Simulation summary

compound  space group  theory  electronic density of states at the Fermi level N(EF) [per eV per atom]
Pt₂SrB  #180  r²SCAN  0.48
EuSr₂TeO₆  #14  r²SCAN  0.10
FeAl3Si2  Pbcn  r²SCAN  0.29
Zn₂Li₃  #166  r²SCAN  0.33
La4Sb2PN2  C2/m  r²SCAN+rVV10  0.28
Au₃PdLa₂As₄  #115  r²SCAN  0.30
Mg₂AcCa  #225  r²SCAN  0.95
AgNiY₂  #11  r²SCAN  0.63
Be₁₂Ta  #139  r²SCAN  0.19
Zn₂Ti₅C₃  #166  r²SCAN  0.39
HfSnS2  R-3m  r²SCAN  0.46
AgHf₄Si₄  #12  r²SCAN  0.33